Simulation summary

palladium bismuth arsenide (Pd2BiAs) (space group P-6m2) / PBE / unit cell volume: 82.51 Å³ / number of formula units Z: 1
intermetallic YCd (space group Pm-3m) / r²SCAN / unit cell volume (2 atoms): 51.98 Å³
cesium gold arsenide (Cs2AuAs) (space group Cmcm) / HSE06 / unit cell volume (Z = 4): 603.9 Å³
Pd3In2 (space group P-3m1) / PBEsol / unit cell volume: 92.42 Å³ / number of formula units Z: 1 / volume per atom: 18.48 Å³
intermetallic NbRu3 (space group Pmm2) / MACE-MPA-0 (machine-learned potential) / unit cell volume (4 atoms): 59.57 Å³
lanthanum copper gold germanide (LaCuAuGe2) (space group F222) / PET-OMat-S (machine-learned potential) / unit cell volume: 397.0 Å³ / number of atoms in the cell: 20 / volume per atom: 19.85 Å³
titanium nickel phosphide (TiNiP) (space group P63/mmc) / LDA / unit cell volume (6 atoms): 75.16 Å³
intermetallic Fe3NiRh4 (space group Pmmm) / r²SCAN / unit cell volume: 105.6 Å³ / number of formula units Z: 1
cobalt indium carbide (Co3InC) (space group Pm-3m) / r²SCAN (remark: doubtful: the cells may be in different spin or electronic states, so their differences needn't come from the stated change) / unit cell volume: 54.53 Å³ / number of atoms in the cell: 5
IrVO4 (space group P-421m) / r²SCAN / unit cell volume: 122.2 Å³ / number of atoms in the cell: 12 / volume per atom: 10.18 Å³
AgZn (space group Fd-3m) / r²SCAN / unit cell volume: 252.2 Å³ / number of atoms in the cell: 16 / volume per atom: 15.77 Å³
TiNi5Cu2 (space group I4/mmm) / HSE06 / unit cell volume (16 atoms): 180.1 Å³